Simulation summary

Formula  Theory  Shortest distance across [Å]  Interface dipole [eV]
cubic HfN (100)/tetragonal HgCdTe2 (001) [zincblende (100)]  r²SCAN+rVV10  2.80  -2.14